DFT (PBEsol) predicts that MnFePtNi [R3m] (remark: not the ground state) has a unit cell volume (hexagonal axes, 12 atoms) of 152.4 Å³ and a volume per atom of 12.70 Å³.